First-principles data

## rhombohedral SrBa2Zn2Ga2 (R-3m)
OFR2 results
calculated band-gap energy: 0.0 eV

## tetragonal SrMnCl4 (I4_1/amd)
HSE06 results
calculated band-gap energy: 5.7 eV

## tetragonal MgZnO2 (P4/nmm), at p = 4 GPa
GLLB-SC results
calculated band-gap energy: 4.0 eV
measured: Mg0.5Zn0.5O (alloy): band gap = 4.5 eV (film)

## orthorhombic BaCuSb3 (Cmcm)
r2SCAN+rVV10 results
calculated band-gap energy: 0.0 eV

## monoclinic Tl4ThS4 (C2/m)
HSE06 results
calculated band-gap energy: 2.1 eV

## orthorhombic CuPtAsS2 (Cmc2_1)
HSE06 results
calculated band-gap energy: 0.4 eV

## tetragonal ZnBeSe2 (I-42d)
GW (G0W0 from r2SCAN) results
calculated band-gap energy: 4.1 eV

## cubic Ba2LaReO6 (Fm-3m)
HSE06 results
calculated band-gap energy: 0.4 eV

## hexagonal YZr3 (P6_3/mmc)
HISS results
calculated band-gap energy: 0.0 eV

## triclinic Cs3InP2 (P-1)
HSE06 results
calculated band-gap energy: 1.4 eV

## tetragonal SnRuIrO6 (P4_2nm)
HSE06 results
calculated band-gap energy: 1.6 eV

## Ta3Ni2 (I4/mmm)
HISS results
calculated band-gap energy: 0.0 eV